Calculated properties

Ti2NbFe9 [R-3m] by DFT (r2SCAN) → volume magnetization μ0M 1.31 T, Fermi-level spin polarization 1 %
Mn2Ni9Ge [P4/mmm] by DFT (r2SCAN) → volume magnetization μ0M 1.05 T, Fermi-level spin polarization -28 %
NH4V3O7 [P-1] by r2SCAN+U+rVV10 → volume magnetization μ0M 0.16 T
K2Tl2IrO6 [C2/m] by DFT (r2SCAN) → volume magnetization μ0M 0.065 T, Fermi-level spin polarization -100 %
CrNi3Rh4 [Pmma] by DFT (r2SCAN) → volume magnetization μ0M 0.24 T, Fermi-level spin polarization -60 %
SrFeF6 [R-3m] by r2SCAN+U → volume magnetization μ0M 0.46 T, Fermi-level spin polarization 100 %
BiScRuO6 [P-31c] by DFT (r2SCAN) → volume magnetization μ0M 0.22 T, Fermi-level spin polarization 60 %
serpentine Ni3Ge2O5(OH)4 [P31m] by r2SCAN+U+rVV10 → volume magnetization μ0M 0.38 T
LaHf2Zn9 [R-3m] by DFT (r2SCAN) → volume magnetization μ0M 0.11 T, Fermi-level spin polarization -17 %
Rb2Np2TiS6 [C2/m] by r2SCAN+rVV10 → volume magnetization μ0M 0.30 T, Fermi-level spin polarization 100 %
Rb3La3PuS8 [R-3m] by r2SCAN+rVV10 → volume magnetization μ0M 0.098 T
Tl3CoBr6 [Cmc21] by r2SCAN+U+rVV10 → volume magnetization μ0M 0.081 T, Fermi-level spin polarization 5 %